Computed values

[r2SCAN+U] Y₂NiPdO₆ [P2₁/c, monoclinic], for T = 600 K: median free path (heat carriers) = 14 nm, median speed (heat carriers) = 3.1 km/s, median lifetime (heat carriers) = 3.1 ps
[r2SCAN] Sc₂CoPt₉ [P4/mmm, tetragonal]: states at the Fermi level = 0.72 per eV per atom
[r2SCAN] orthorhombic La₂TiO₅, for T = 300 K: median speed (heat carriers along the worst direction) = 3.0 km/s, median lifetime (heat carriers along the worst direction) = 18 ps
[r2SCAN] FeCoP [P-62m, hexagonal]: states at the Fermi level per eV per atom of its element (Fe 3d) = 0.91, states at the Fermi level per eV per atom of its element (Co 3d) = 0.35, states at the Fermi level per eV per atom of its element (P 3p) = 0.065
[r2SCAN+rVV10] Ba₈Ag₃Au [R-3m, rhombohedral]: states at the Fermi level = 0.73 per eV per atom
[PBEsol] Sc3CoPt2 [P4/mmm], -1.5% biaxial strain in the (001) plane: lattice constant a = 3.175 Å, lattice constant c = 9.713 Å, density = 9.907 g/cm³, mean distance to the nearest neighbour = 2.750 Å, shortest distance from Sc to its first shell of neighbours = 2.707 Å, longest distance from Sc to its first shell of neighbours = 3.343 Å
[r2SCAN] YbZnSn, (11-20) film, ~9 Å thick: density of states within about 0.2 eV of the Fermi level = 2.199 states/eV per atom
[r2SCAN] BaFeZnGa₂ [P4/mmm, tetragonal]: field gradient Vzz (Zn) = -10.4 ×10²¹ V/m², field gradient's asymmetry (Zn) = 0.00, quadrupole coupling size (Zn) = 30.8 MHz, highest NQR line (Zn) = 9.23 MHz, field gradient Vzz (Ga) = -15.5 ×10²¹ V/m², field gradient's asymmetry (Ga) = 0.27
[r2SCAN+rVV10 with HSE06 band edges] SrIn₂Se₄ [Fddd, orthorhombic], V_In center, 32h site at (0.09, 0.0, 0.95), under the most favorable growth conditions for the defect (remark: further charges may be stable): formation energy with Fermi level at valence band top (charge +1) = 1.11 eV, formation energy with Fermi level at valence band top (charge 0) = 2.37 eV, formation energy with Fermi level at valence band top (charge -1) = 3.34 eV, formation energy with Fermi level at valence band top (charge -2) = 4.76 eV, formation energy with Fermi level at valence band top (charge -3) = 6.61 eV
[LDA] MgTa₂N₃(11-21) [P6₃/mcm, hexagonal]: surface energy = 2.98 J/m2
[DD-RSH-CAM] K₂Na₄Be₂O₅ [P4₂/mnm, tetragonal], N_O center, crystallographic position 8j, x/a = 0.23, y/b = 0.23, z/c = 0.36: transition level above valence band (+1/0) = 1.77 eV, transition level below conduction band (+1/0) = 4.86 eV, transition level above valence band (0/-1) = 5.26 eV, transition level below conduction band (0/-1) = 1.36 eV
[SevenNet-0 (machine-learned potential)] SrCaHgF₆ [Imm2, orthorhombic]: highest zone-centre vibration of the computed cell = 353.9 cm⁻¹, energy of mixing from Ca2HgF6 and Sr2HgF6 in the Immm structure = 5.056 meV/atom
[PBEsol] Ba4MgSe5 [R-3m]: hole mass (harmonic mean over directions) = 0.513 m_e, shear modulus (Hill average) = 20.10 GPa, Young's modulus (Hill average) = 52.21 GPa, elastic constant C11 = 62.93 GPa, elastic constant C12 = 32.68 GPa
[r2SCAN] In6MoO12 [R-3]: strongest Raman line = 783 cm-1, strongest Raman line percent of area = 39, strongest Raman line efficiency = 780 ×10⁻⁹ per cm per sr, total Raman efficiency = 2000 ×10⁻⁹ per cm per sr, mean electronic permittivity = 5.19
[r2SCAN] skutterudite SrPt₄Ge₁₂: mean Bader charge (Sr) = 1.43 e, mean Bader charge (Pt) = -0.98 e, mean Bader charge (Ge) = 0.21 e
[r2SCAN] BaSrZn2F8 [I-4]: static dielectric constant = 11.3
[r2SCAN] Li/Ge(111) contact: interface energy = -1.50 J/m²
[r2SCAN] SrTi₂O₅ [C2, monoclinic]: largest longitudinal e = 2.28 C/m², largest longitudinal d = 11.7 pC/N, largest shear d = 14.1 pC/N, size of hydrostatic d = 3.7 pC/N, largest longitudinal g = 41.0 mV m/N, largest thickness coupling k2 = 6.9 %
[r2SCAN] MnNi₂Rh [I-4m2, tetragonal]: mean Bader charge (Mn) = 0.77 e, mean Bader charge (Ni) = -0.09 e, mean Bader charge (Rh) = -0.59 e
[PBEsol] AgIn₂Ga₃S₄Se₄ [P2, monoclinic]: shear modulus (Hill average) = 17.43 GPa, Young's modulus (Hill average) = 45.17 GPa, highest zone-centre vibration of the computed cell = 330.3 cm⁻¹, energy of mixing from AgIn5S4Se4 and AgGa5S4Se4 in the P-42m structure = 8.090 meV/atom, Poisson's ratio (Hill average) = 0.296, longitudinal speed of sound in a polycrystal = 3.508 km/s
[r2SCAN with spin–orbit coupling] C₁₂H₃₀N₂O₇ [R3, rhombohedral]: r2SCAN gap with the coupling = 5.54 eV
[r2SCAN] Ni₄GaSi [Pmc2₁, orthorhombic]: electrons per atom (filled shells, Ni 3d) = 8.9, band centre from the Fermi level (filled shells, Ni 3d) = -2.12 eV, electrons per atom (filled shells, Ga 4s) = 1.2, band centre from the Fermi level (filled shells, Ga 4s) = -7.67 eV, electrons per atom (filled shells, Ga 4p) = 2.6, band centre from the Fermi level (filled shells, Ga 4p) = -4.29 eV
[r2SCAN with spin–orbit coupling] TiVSe2I2 [Imm2]: spin magnetisation = 0.22 T
[r2SCAN] Rb3Cu5O4 [P21/c]: energy above hull = 0.0 meV/atom, cohesive energy = 3.69 eV/atom, density = 4.25 g/cm³
[r2SCAN+rVV10] La₂O(CN₂)₂ [C2/c, monoclinic]: density = 5.03 g/cm³, energy above competing phases = -17 meV/atom, cohesive energy = 6.61 eV/atom
[r2SCAN] CeNiAl [P-62m, hexagonal]: states at the Fermi level per eV per atom of its element (Ce 5d) = 0.42, states at the Fermi level per eV per atom of its element (Ce 4f) = 1.09, states at the Fermi level per eV per atom of its element (Ni 3d) = 0.13, states at the Fermi level per eV per atom of its element (Al 3p) = 0.15
[r2SCAN+rVV10 with HSE06 band edges] Fd-3m ScNi2(111) on P63mc BeO(11-20) (remark: this method failed a lab check: a barrier's change between two metals on one substrate): electron barrier = 4.30 eV, hole barrier = 5.30 eV
[PBEsol] RuTi₂O₆ [P312, trigonal], biaxial ε∥ = -1.5%, (0001) plane: density of states within about 0.2 eV of the Fermi level = 0.429 states/eV per atom, spin polarisation near the Fermi level = -33.96 %, largest spin moment on one atom = 1.108 μB, energy relative to the unstrained cell = 5.219 meV/atom, mean in-plane stress, positive in tension = -5.178 GPa
[r2SCAN+rVV10] BiGaAlSe₄ [P4/nnc, tetragonal]: nearest neighbours (Al–Se) = 2.41 Å, nearest neighbours (Ga–Se) = 2.42 Å, nearest neighbours (Bi–Se) = 2.96 Å
[r2SCAN] Zr₃TiO [Pm-3m, cubic]: electrons per atom (filled shells, Zr 4d) = 3.0, band centre from the Fermi level (filled shells, Zr 4d) = -1.69 eV, electrons per atom (filled shells, Ti 3d) = 2.7, band centre from the Fermi level (filled shells, Ti 3d) = -0.99 eV, electrons per atom (filled shells, O 2p) = 4.8, band centre from the Fermi level (filled shells, O 2p) = -7.24 eV
[r2SCAN+rVV10] NaNbCl6 [P21/c]: electron mass (at 4° from a) = 4.9 m_e, electron mass (along b) = 7.6 m_e, electron mass (at 4° from the normal to the ab plane) = 23 m_e
[r2SCAN] MgPt₂Ga [P4/mmm, tetragonal]: formation energy = -0.81 eV/atom